Computed values

| compound | space group | method | remark | result |
|---|---|---|---|---|
| Ir3TaCu2S8 | I-42m, No. 121 | hybrid DFT (HSE06) | - | theoretical band gap 1.83 eV |
| Cs3Bi2NpSe6 | C2/m | r²SCAN+rVV10 shifted to the HSE06 gap | - | theoretical onset above band gap 0.52 eV; onset of direct absorption at 10 per μm 3.67 eV; direct absorption at 589 nm 0.00 per μm; efficiency of an ideal solar cell 0.5 μm thick by direct absorption 9.9 % |
| FeYSbO6 | P312, No. 149 | r²SCAN+U and PBEsol+U | - | highest polar longitudinal frequency 667 cm-1 |
| CuTmB5O10 | Ibam, No. 72 | DFT (r2SCAN) | 4f levels left out | energy above hull 22 meV/atom; density 4.50 g/cm³; net moment without 4f moments 1 μB per formula unit |